Computed values

Hf2O5Se2Y2 (#139), fluorine at the oxygen position (F_O), Wyckoff position 8g (0, 0.5, 0.1) by r2SCAN with HSE06 band edges => transition level above valence band (+1/-1) 2.40 eV, transition level below conduction band (+1/-1) 0.70 eV
diamond (C), beryllium–vacancy pair (V_C–Be_C) by HSE06 => transition level above valence band (+1/0) 0.05 eV, transition level below conduction band (+1/0) 5.25 eV, transition level above valence band (0/-1) 1.98 eV, transition level below conduction band (0/-1) 3.32 eV, transition level above valence band (-1/-2) 2.67 eV, transition level below conduction band (-1/-2) 2.64 eV
LiSe2Tb (#166), magnesium at the terbium position (Mg_Tb) by r2SCAN with HSE06 band edges (remark: 4f levels left out) => transition level above valence band (+1/0) 0.07 eV, transition level below conduction band (+1/0) 2.24 eV, transition level above valence band (0/-1) 0.16 eV, transition level below conduction band (0/-1) 2.15 eV
Y2MgSe4 (Fd-3m), F on Se's site by HSE06 => transition level above valence band (+1/0) 2.13 eV, transition level below conduction band (+1/0) 0.04 eV
beta-O4SiSr2, nitrogen at the oxygen position (N_O), at (0.29, 0.0, 0.57) on a 4e lattice site by r2SCAN with HSE06 band edges => transition level above valence band (0/-1) 2.98 eV, transition level below conduction band (0/-1) 3.35 eV
Hf3ZrO8 (P-1), Al on Zr's site by DD-RSH-CAM => transition level above valence band (+1/0) 1.64 eV, transition level below conduction band (+1/0) 4.94 eV, transition level above valence band (0/-1) 1.88 eV, transition level below conduction band (0/-1) 4.70 eV
AlN (#225), nickel at the aluminum position (Ni_Al) by HSE06 => transition level above valence band (-2/-3) 5.91 eV, transition level below conduction band (-2/-3) 0.15 eV
AlCuGeS4 (#82), germanium vacancy (V_Ge) by r2SCAN with HSE06 band edges (remark: further charges may be stable) => transition level above valence band (+1/0) 0.61 eV, transition level below conduction band (+1/0) 2.36 eV, transition level above valence band (0/-1) 2.01 eV, transition level below conduction band (0/-1) 0.96 eV, transition level above valence band (-1/-2) 2.17 eV, transition level below conduction band (-1/-2) 0.80 eV
CFK3O3 (#167), oxygen vacancy (V_O) by HSE06 (remark: further charges may be stable) => transition level above valence band (+2/+1) 0.96 eV, transition level below conduction band (+2/+1) 4.92 eV, transition level above valence band (+1/0) 2.39 eV, transition level below conduction band (+1/0) 3.49 eV
collinsite (Ca2Mg(PO4)2·2H2O), fluorine at the oxygen position (F_O), crystallographic site 2i, (x, y, z) = (0.07, 0.95, 0.28) by HSE06 => transition level above valence band (+1/-1) 4.50 eV, transition level below conduction band (+1/-1) 2.98 eV
a-LaO (atomic ratio La:O = 40:60), indium at the lanthanum position (In_La), mean of the individual site values by r2SCAN (remark: the same calculation in HSE06 failed its lab check; a learned potential made the glass) => transition level above valence band (+1/0) 0.04 eV, transition level above valence band (0/-1) 2.79 eV, transition level above valence band (-1/-2) 2.26 eV, transition level above valence band (0/-2) 2.52 eV
LaYZn2As2O2 (P4mm), Li on Zn's site by DD-RSH-CAM => transition level above valence band (0/-1) 0.01 eV, transition level below conduction band (0/-1) 1.77 eV